Simulation summary

compound, space group, theory, bulk modulus [GPa], measured
tetragonal TiNb₂Ga₂, "P4/mbm, No. 127", r²SCAN, 163, -
orthorhombic Pd₃Pt₂Zn, "Cmmm, No. 65", r²SCAN, 203, -
tetragonal MgZnRh₂N₂, "P4/mmm, No. 123", PBEsol, 173, -
trigonal CsRb₂Cl₃, "P3̄m1, No. 164", N12, 14, -
rhombohedral BeAl₂O₄, "R3̄, No. 148", r²SCAN, 173, "BeAl2O4 (chrysoberyl, Pnma): bulk modulus 242 GPa (single crystal, isothermal, pressure derivative assumed 4, static compression)"
tetragonal FeNiIr₂, "I4̄m2, No. 119", r²SCAN, 271, -
orthorhombic MgNi₃O₆, "Cmmm, No. 65", r²SCAN, 222, -
Sr3GaO, Pm-3m, LDA, 49, -
monoclinic Na₂LiAlF₆, "P2₁/c, No. 14", r²SCAN, 66, -
CsHoSiS4, P212121, r²SCAN+rVV10, 29, -
monoclinic Th(AsO₄)Cl, "C2/m, No. 12", r²SCAN, 94, -
triclinic Ag₂Mn₃(P₂O₇)₂, "P1̄, No. 2", r²SCAN+U, 101, -